crystal; symmetry; functional; result
tetragonal BaAu2Ge2; P4/nmm, No. 129; r²SCAN; "electron occupation of the 5p subshell per barium atom 6.0; centroid of the occupied Ba 5p PDOS (E_F = 0) -13.39 eV; electron occupation of the 5d subshell per gold atom 9.6; centroid of the occupied Au 5d PDOS (E_F = 0) -4.90 eV; electron occupation of the 4s subshell per germanium atom 1.7; centroid of the occupied Ge 4s PDOS (E_F = 0) -8.29 eV"
cubic Zn7Ga; Fm-3m, No. 225; r²SCAN; "electron occupation of the 3d subshell per zinc atom 10; centroid of the occupied Zn 3d PDOS (E_F = 0) -7.88 eV; electron occupation of the 4s subshell per gallium atom 1.7; centroid of the occupied Ga 4s PDOS (E_F = 0) -6.76 eV; electron occupation of the 4p subshell per gallium atom 3.4; centroid of the occupied Ga 4p PDOS (E_F = 0) -4.36 eV"
monoclinic silver bismuth tungstate (AgBiW2O8); C2/m, No. 12; r²SCAN; "electron occupation of the 4d subshell per silver atom 9.9; centre of gravity of the occupied Ag 4d states with respect to the top of the valence band -1.20 eV; electron occupation of the 6s subshell per bismuth atom 1.8; centre of gravity of the occupied Bi 6s states with respect to the top of the valence band -8.12 eV; electron occupation of the 6p subshell per bismuth atom 1.1; centre of gravity of the occupied Bi 6p states with respect to the top of the valence band -4.70 eV"
RbSO4F; P-1; r²SCAN; "electron occupation of the 2p subshell per fluorine atom 5.1; centre of gravity of the occupied F 2p states with respect to the top of the valence band -4.31 eV"
trigonal La3MgAl2; P-3m1, No. 164; r²SCAN; "electron occupation of the 5d subshell per lanthanum atom 2.4; centroid of the occupied La 5d PDOS (E_F = 0) -1.49 eV; electron occupation of the 4f subshell per lanthanum atom 0.1; centroid of the occupied La 4f PDOS (E_F = 0) -0.81 eV; electron occupation of the 3p subshell per aluminum atom 2.1; centroid of the occupied Al 3p PDOS (E_F = 0) -1.30 eV"
trigonal Cm2TeS2; P-3m1, No. 164; r²SCAN+rVV10; "Cm 6d electron count per atom (filled states) 1.9; Cm 5f electron count per atom (filled states) 7.1; centre of the filled Cm 5f band with respect to the valence band maximum -2.80 eV; electron occupation of the 5s subshell per tellurium atom 1.7; centre of gravity of the occupied Te 5s states with respect to the top of the valence band -10.19 eV; electron occupation of the 5p subshell per tellurium atom 4.6"
Zr3SiN; Cmcm; r²SCAN; "electron occupation of the 4d subshell per zirconium atom 2.9; centroid of the occupied Zr 4d PDOS (E_F = 0) -2.18 eV; electron occupation of the 3p subshell per silicon atom 3.0; centroid of the occupied Si 3p PDOS (E_F = 0) -2.70 eV; electron occupation of the 2p subshell per nitrogen atom 4.1; centroid of the occupied N 2p PDOS (E_F = 0) -4.68 eV"
monoclinic Zr2TiNi3PdAs4; Pm, No. 6; r²SCAN; "electron occupation of the 4d subshell per palladium atom 9.2; centroid of the occupied Pd 4d PDOS (E_F = 0) -3.85 eV; electron occupation of the 4s subshell per arsenic atom 1.6; centroid of the occupied As 4s PDOS (E_F = 0) -12.18 eV; electron occupation of the 4p subshell per arsenic atom 3.8; centroid of the occupied As 4p PDOS (E_F = 0) -4.32 eV"
orthorhombic TiIBr2; Amm2, No. 38; r²SCAN+U+rVV10; "electron occupation of the 3d subshell per titanium atom 2.5; centre of gravity of the occupied Ti 3d states with respect to the top of the valence band -2.17 eV; electron occupation of the 5p subshell per iodine atom 5.3; centre of gravity of the occupied I 5p states with respect to the top of the valence band -1.95 eV; electron occupation of the 4p subshell per bromine atom 5.4; centre of gravity of the occupied Br 4p states with respect to the top of the valence band -2.80 eV"
monoclinic VPtGe; P21/m, No. 11; r²SCAN; "electron occupation of the 4p subshell per germanium atom 2.9; centroid of the occupied Ge 4p PDOS (E_F = 0) -4.35 eV"
monoclinic ZnCoP2O7; C2, No. 5; r²SCAN+U; "electron occupation of the 2p subshell per oxygen atom 5.1; centre of gravity of the occupied O 2p states with respect to the top of the valence band -3.80 eV"
Mg8RhIn2; Immm; r²SCAN; "electron occupation of the 4d subshell per rhodium atom 9.0; centroid of the occupied Rh 4d PDOS (E_F = 0) -2.15 eV; electron occupation of the 5s subshell per indium atom 1.7; centroid of the occupied In 5s PDOS (E_F = 0) -5.79 eV; electron occupation of the 5p subshell per indium atom 3.8; centroid of the occupied In 5p PDOS (E_F = 0) -2.39 eV"
orthorhombic Sc8Ru2Zn; Imm2, No. 44; r²SCAN; "electron occupation of the 3d subshell per scandium atom 1.9; centroid of the occupied Sc 3d PDOS (E_F = 0) -1.42 eV; electron occupation of the 4d subshell per ruthenium atom 7.6; centroid of the occupied Ru 4d PDOS (E_F = 0) -2.16 eV; electron occupation of the 3d subshell per zinc atom 9.9; centroid of the occupied Zn 3d PDOS (E_F = 0) -7.23 eV"
tetragonal Zr3Pt2; P4/mbm, No. 127; r²SCAN; "electron occupation of the 4d subshell per zirconium atom 3.0; centroid of the occupied Zr 4d PDOS (E_F = 0) -2.20 eV; electron occupation of the 5d subshell per platinum atom 8.8; centroid of the occupied Pt 5d PDOS (E_F = 0) -4.04 eV"
orthorhombic Hf3GeC; Cmcm, No. 63; r²SCAN; "electron occupation of the 5d subshell per hafnium atom 3.0; centroid of the occupied Hf 5d PDOS (E_F = 0) -2.45 eV; electron occupation of the 4s subshell per germanium atom 1.3; centroid of the occupied Ge 4s PDOS (E_F = 0) -9.15 eV; electron occupation of the 4p subshell per germanium atom 3.1; centroid of the occupied Ge 4p PDOS (E_F = 0) -3.01 eV"
orthorhombic Hf5Ru6Sn; Immm, No. 71; r²SCAN; "electron occupation of the 5p subshell per tin atom 2.7; centroid of the occupied Sn 5p PDOS (E_F = 0) -4.30 eV"
PdAu7In4; P-1; r²SCAN; "electron occupation of the 4d subshell per palladium atom 9.4; centroid of the occupied Pd 4d PDOS (E_F = 0) -3.02 eV; electron occupation of the 5d subshell per gold atom 9.7; centroid of the occupied Au 5d PDOS (E_F = 0) -4.61 eV; electron occupation of the 5s subshell per indium atom 1.3; centroid of the occupied In 5s PDOS (E_F = 0) -5.68 eV"
LiCe2AgO2Te2; P-4m2; r²SCAN; "electron occupation of the 4d subshell per silver atom 9.9; centre of gravity of the occupied Ag 4d states with respect to the top of the valence band -5.16 eV; electron occupation of the 5d subshell per cerium atom 1.3; centre of gravity of the occupied Ce 5d states with respect to the top of the valence band -4.70 eV; electron occupation of the 4f subshell per cerium atom 1.2; centre of gravity of the occupied Ce 4f states with respect to the top of the valence band -0.45 eV"
monoclinic Ta2Se2S; P21/m, No. 11; r²SCAN; "electron occupation of the 5d subshell per tantalum atom 4.0; centroid of the occupied Ta 5d PDOS (E_F = 0) -3.21 eV; electron occupation of the 4p subshell per selenium atom 4.4; centroid of the occupied Se 4p PDOS (E_F = 0) -4.17 eV; electron occupation of the 3p subshell per sulfur atom 4.4; centroid of the occupied S 3p PDOS (E_F = 0) -4.86 eV"
hexagonal La2Pd7Al12; P-6, No. 174; r²SCAN; "electron occupation of the 5d subshell per lanthanum atom 2.2; centroid of the occupied La 5d PDOS (E_F = 0) -2.41 eV; electron occupation of the 4f subshell per lanthanum atom 0.2; centroid of the occupied La 4f PDOS (E_F = 0) -1.90 eV; electron occupation of the 4d subshell per palladium atom 9.3; centroid of the occupied Pd 4d PDOS (E_F = 0) -4.09 eV"
orthorhombic Ba3Ag2Sn7; Cmmm, No. 65; r²SCAN; "electron occupation of the 5p subshell per tin atom 3.0; centroid of the occupied Sn 5p PDOS (E_F = 0) -2.19 eV"
hexagonal CaRu6P4; P-6m2, No. 187; r²SCAN; "electron occupation of the 4d subshell per ruthenium atom 7.4; centroid of the occupied Ru 4d PDOS (E_F = 0) -2.68 eV; electron occupation of the 3p subshell per phosphorus atom 3.4; centroid of the occupied P 3p PDOS (E_F = 0) -4.95 eV"
Nb5S2; I4/mmm; r²SCAN+rVV10; "electron occupation of the 4d subshell per niobium atom 4.2; centroid of the occupied Nb 4d PDOS (E_F = 0) -2.19 eV; electron occupation of the 3p subshell per sulfur atom 4.4; centroid of the occupied S 3p PDOS (E_F = 0) -5.44 eV"
monoclinic tantalum(V) fluoride (TaF5); C2/c, No. 15; r²SCAN+rVV10; "electron occupation of the 5d subshell per tantalum atom 2.0; centre of gravity of the occupied Ta 5d states with respect to the top of the valence band -3.11 eV; electron occupation of the 2p subshell per fluorine atom 5.5; centre of gravity of the occupied F 2p states with respect to the top of the valence band -1.74 eV"